Computed values

compound & space group & theory & result \\
\hline
Al5Co2MnPtIr & #6 & PBEsol & unit cell volume (Z = 1) 124.4 Å³ \\
Sr3GeI2 & C2/m & r2SCAN & unit cell volume (Z = 4) 933.4 Å³ \\
L11 PdPt & - & PET-OMat-S (machine-learned potential) & unit cell volume (hexagonal axes, 6 atoms) 92.25 Å³ \\
BaSe2S & Cc & r²SCAN+rVV10 & unit cell volume 523.0 Å³; number of formula units Z 4; volume per atom 32.69 Å³ \\